Computed values

- CeCo2CmO6 (P21): r2SCAN+U calculated least direct gap 1.14 eV, calculated band gap with spin-orbit coupling 0.63 eV